## SrAl7 in Fm-3m
r2SCAN meta-GGA results
density of states at the Fermi level: 0.29 per eV per atom

## Mg6CuSi in Amm2
r2SCAN meta-GGA results
density of states at the Fermi level: 0.35 per eV per atom

## Mg2CuZn in P4/mmm
r2SCAN meta-GGA results
density of states at the Fermi level: 0.27 per eV per atom

## dinickel silicide in P4/nmm
r2SCAN meta-GGA results
density of states at the Fermi level: 0.17 per eV per atom

## RbSn4S8 in C2/m
r²SCAN+rVV10 results
density of states at the Fermi level: 0.23 per eV per atom

## Hf4NiAs in I422
r2SCAN meta-GGA results
density of states at the Fermi level: 1.04 per eV per atom

## LaSc3Ag4 in P4/mmm
r2SCAN meta-GGA results
density of states at the Fermi level: 0.71 per eV per atom

## Ti3CoIr2 in Cmmm
r2SCAN meta-GGA results
density of states at the Fermi level: 0.41 per eV per atom

## Ca3LaSn2 in Pmc21
r2SCAN meta-GGA results
density of states at the Fermi level: 0.43 per eV per atom

## Hf2CSb in R-3m
r2SCAN meta-GGA results
density of states at the Fermi level: 0.45 per eV per atom

## La2RhAu in Amm2
r2SCAN meta-GGA results
density of states at the Fermi level: 0.60 per eV per atom

## La6PtAs2S3 in C2/m
r²SCAN+rVV10 results
density of states at the Fermi level: 0.58 per eV per atom

## Ba2AgZn4Ga3 in P-4m2
r2SCAN meta-GGA results
density of states at the Fermi level: 0.38 per eV per atom

## Ag5SnSe5 in C2/m
r2SCAN meta-GGA results
density of states at the Fermi level: 0.40 per eV per atom

## Fe2NiPt5 in Pbam
r2SCAN meta-GGA results
density of states at the Fermi level: 0.58 per eV per atom

## Ti3In in I4/mmm
r2SCAN meta-GGA results
density of states at the Fermi level: 0.62 per eV per atom

## ScIr2Si4 in Pnma
r2SCAN meta-GGA results
density of states at the Fermi level: 0.20 per eV per atom

## LaNiPtGa2 in P4/nmm
r2SCAN meta-GGA results
density of states at the Fermi level: 0.57 per eV per atom

## UFe4Al8 in I4/mmm
r2SCAN meta-GGA results
density of states at the Fermi level: 0.53 per eV per atom

## Sc5Mo in Cm
r2SCAN meta-GGA results
density of states at the Fermi level: 0.70 per eV per atom

## CrAg8 in I4/mmm
r2SCAN meta-GGA results
density of states at the Fermi level: 0.26 per eV per atom

## C20H20AsF6O4S8 in P-1
r²SCAN+rVV10 results
density of states at the Fermi level: 0.060 per eV per atom

## Mn2V3Te8 in C2/m
r²SCAN+rVV10 results
density of states at the Fermi level: 0.46 per eV per atom

## YScSb in P4/nmm
r2SCAN meta-GGA results
density of states at the Fermi level: 0.63 per eV per atom